DFT results

Compound & Symmetry & System & Method & Remark & ΔHf (EF = E_VBM + Eg/2) [eV] \\
\hline
Ga2Ca3N4 & C2/c & nitrogen monovacancy, Wyckoff position 8f (0.12, 0.33, 0.02), at the chemical potential limit most favorable to the defect & r2SCAN with HSE06 band edges & further charges may be stable & 1.24 \\
indium(III) telluride & I41md & indium self-interstitial, growth conditions most conducive to defect formation & r2SCAN+rVV10 with HSE06 band edges & further charges may be stable & 1.27 \\
MgZn4O5 & P3m1 & N on O's site, site 1b at 1/3 2/3 0.42, in the growth that favours it most & r2SCAN with HSE06 band edges & - & 2.34 \\
AlBa3F9 & Pnma & interstitial hydrogen atom, growth conditions most conducive to defect formation & r2SCAN with HSE06 band edges & - & 1.16 \\
YCuTe2 & P3m1 & Mg on Cu's site, in the growth that favours it most & r2SCAN+rVV10 with HSE06 band edges & - & 1.16 \\
ScInO3 & R-3 & In on Sc's site, in the growth that favours it most & r2SCAN with HSE06 band edges & - & 0.07 \\
Ga2Ag2Te3Se & C2 & tellurium monovacancy, Wyckoff site 2a, (x, y, z) = (0, 0.71, 0), atomic chemical potentials minimizing the defect formation energy & r2SCAN+rVV10 with HSE06 band edges & further charges may be stable & 2.23 \\
Sb2AsS2 & C2/m & sulfur-site chlorine, 4i, frac. coords. 0.2 0 0.74, growth conditions minimizing the defect's E_form & r2SCAN+rVV10 with HSE06 band edges & further charges may be stable & 0.39 \\